Compound & Space group & Theory & Real permittivity ε′ at 633 nm & ε$_{2}$ at 633 nm \\
\hline
TaWMo & P3m1, no. 156 & r²SCAN & -2.1 & 25 \\